When B6BaF2O24Si3Y6 in P3m1 is calculated with r2SCAN, the stiffness coefficient c11 is 301 GPa, the stiffness coefficient c12 is 107 GPa, the stiffness coefficient c13 is 84.3 GPa, the stiffness coefficient c33 is 215 GPa, the stiffness coefficient c44 is 51.0 GPa and the stiffness coefficient c14 is -7.3 GPa.
We ran r2SCAN on thortveitite-type indium disilicate and found that its stiffness coefficient c11 is 295 GPa, its stiffness coefficient c12 is 112 GPa, its stiffness coefficient c13 is 131 GPa, its stiffness coefficient c22 is 237 GPa, its stiffness coefficient c23 is 144 GPa and its stiffness coefficient c33 is 251 GPa.
We ran r2SCAN on strontium orthotellurate in R-3 and found that its stiffness coefficient c11 is 160 GPa, its stiffness coefficient c12 is 66.7 GPa, its stiffness coefficient c13 is 73.6 GPa, its stiffness coefficient c33 is 130 GPa, its stiffness coefficient c44 is 32.6 GPa and its stiffness coefficient c14 is 0.3 GPa.
When AlBa2Te4 in P21/m is calculated with r²SCAN+rVV10, the stiffness coefficient c44 is 16.1 GPa, the stiffness coefficient c55 is 19.8 GPa, the stiffness coefficient c66 is 14.7 GPa, the stiffness coefficient c15 is -10.9 GPa, the stiffness coefficient c25 is 0.5 GPa and the stiffness coefficient c35 is 6.0 GPa.